hexagonal Li2Cu3Al in P63/mmc, hexagonal; r2SCAN, from the optical spectrum; intraband plasma frequency: 4.96 eV
cubic Laves phase HfMo2; r2SCAN, from the optical spectrum; intraband plasma frequency: 5.13 eV